We ran DFT-r2SCAN on Cd₂Hg₂MgS₆Zn in Cm and found that its shortest Hg nearest-neighbour distance is 2.529 Å and its longest Hg–neighbour distance in the first coordination sphere is 2.585 Å.